Simulation summary

PET-OMat-S (machine-learned potential) gives CsAuC2 in P4/mmm a cell volume (4 atoms) of 126.6 Å³ and a volume per atom of 31.66 Å³.
DFT (r2SCAN) predicts that Ni$_3$Fe in Pmmm, no. 47 has a cell volume (Z = 1) of 43.36 Å³.
vdW-DF3-opt1 predicts that SnBa$_6$GeO$_2$ in Fm-3m, no. 225 has a cell volume of 1226 Å³ and a number of formula units Z of 4.
DFT-PBEsol gives VTiHfSi$_6$ in Cm, no. 8 a cell volume (18 atoms) of 253.2 Å³.
DFT-PBEsol gives HfNiLa$_2$O$_6$ in P4/mmm, no. 123 a cell volume (Z = 1) of 125.5 Å³ and a volume per atom of 12.55 Å³.
DFT (r2SCAN) gives Ir$_2$NiTa in I-4m2, no. 119 a cell volume (8 atoms) of 112.9 Å³.
DFT-PBE predicts that zeta-diiron nitride has a cell volume of 112.6 Å³ and a number of formula units Z of 4.
DFT (r2SCAN) gives Ni$_2$PtCoW$_2$ in P4mm, no. 99 (remark: doubtful) a cell volume of 78.96 Å³ and a number of formula units Z of 1.
DFT-PBEsol gives MoTi$_6$Nb in P4/mmm, no. 123 a cell volume of 130.0 Å³ and a number of atoms in the cell of 8.
DFT-PBEsol gives Co$_3$Fe$_2$Mn in P4/mmm, no. 123 a cell volume (6 atoms) of 66.78 Å³.
r²SCAN+rVV10 gives cesium auride in Pm-3m, no. 221 a cell volume (Z = 1) of 73.88 Å³ and a volume per atom of 36.94 Å³.
DFT-PBEsol predicts that CdAlSbSe in R3m has a cell volume (hexagonal axes, 12 atoms) of 342.1 Å³ and a volume per atom of 28.51 Å³.